With DFT (PBEsol), we obtain for gallium scandium indium nitride (GaSc₂In₂N₅) (C2/m) a cell volume V (20 atoms) of 228.8 Å³.
Calculations on AgNiAsCl (R3m) with DFT (PBEsol) yield a unit cell volume (hexagonal axes, Z = 3) of 208.7 Å³.
Calculations on cubic CsPbBr₃ (Pm-3m) with r2SCAN meta-GGA yield a unit-cell volume of 210.0 Å³ and a number of atoms in the cell of 5.
With DFT (PBE), we obtain for Zn₅Se₂Te₃ (R3m) a unit cell volume (hexagonal axes) of 812.0 Å³ and a number of formula units Z of 3.
With r²SCAN+rVV10, we obtain for CaBrCl (Pnma) a unit cell volume of 329.0 Å³ and a number of atoms in the cell of 12.
Calculations on LuScSi2O7 (C2) with DFT (PBE) yield a unit cell volume of 269.9 Å³, a number of atoms in the cell of 22 and a volume per atom of 12.27 Å³.
With PET-OMAD-S (machine-learned potential), we obtain for calcium lanthanum copper germanide (CaLaCu₄Ge₄) (C2/m) a unit cell volume (20 atoms) of 345.0 Å³.
With DFT-LDA, we obtain for 4H-SiC (P6₃mc) a unit-cell volume (Z = 4) of 80.93 Å³ and a volume per atom of 10.12 Å³.
Calculations on Pd (Fm-3m) with MACE-MPA-0 (machine-learned potential) yield a conventional cell volume of 62.08 Å³ and a number of atoms in the cell of 4.
With DFT (PBEsol), we obtain for B₄PAsSb₂ (Amm2) a unit cell volume (16 atoms) of 241.7 Å³.
With r2SCAN meta-GGA, we obtain for Ag₂Mg₂SiO₅ (C2) a volume of the conventional unit cell (Z = 2) of 253.8 Å³.
With HSE06+D3, we obtain for PbBrI (R-3m) a cell volume V (hexagonal axes, Z = 6) of 730.5 Å³.
Calculations on ordered Sr₀.₅Ca₀.₅O (P4/mmm) with r2SCAN meta-GGA yield a unit-cell volume of 62.32 Å³, a number of atoms in the cell of 4 and a volume per atom of 15.58 Å³.
Calculations on AlGa7C6 (Pm) with r2SCAN meta-GGA yield a unit cell volume of 171.0 Å³ and a number of formula units Z of 1.
Calculations on the Li-Nb-Fe-Sn compound LiNbFeSn (F-43m) with SevenNet-l3i5+D3(BJ) (machine-learned potential) yield a unit cell volume (Z = 4) of 236.7 Å³.
Calculations on the Mn-Ni-Be-Tl compound Mn₃Ni₄Be₂Tl (I4/mmm) with r²SCAN+rVV10 yield a cell volume of 506.4 Å³ and a number of formula units Z of 4.
Calculations on the Mn-Pd compound Mn₃Pd₅ (Cmmm) with revTPSS yield a unit cell volume (16 atoms) of 228.3 Å³.
Calculations on yttrium boride (YB₄) (P4/mbm) with PBE0 yield a cell volume (Z = 4) of 200.8 Å³.
With DFT (PBEsol), we obtain for half-Heusler LiCdP a cell volume (12 atoms) of 220.8 Å³.
Calculations on BiFeO3 (R3m) with PET-OMat-S (machine-learned potential) yield a unit cell volume (hexagonal axes) of 202.5 Å³ and a number of formula units Z of 3.
Calculations on the Hf-Rh compound HfRh₃ (Pm-3m) with MACE-MPA-0 (machine-learned potential) yield a conventional cell volume (Z = 1) of 61.86 Å³.
Calculations on HfMoC2 (P-4m2) with r2SCAN meta-GGA yield a unit-cell volume (4 atoms) of 56.45 Å³.
Calculations on Cs5Br4Cl (Immm) with r²SCAN+rVV10 yield a cell volume V (20 atoms) of 918.8 Å³.
Calculations on fcc Pb with r2SCAN meta-GGA yield a unit-cell volume (4 atoms) of 124.8 Å³ and a volume per atom of 31.19 Å³.